Calculated properties

* YAlSe3 in Cm: r2SCAN+rVV10 mean electron effective mass 0.74 m_e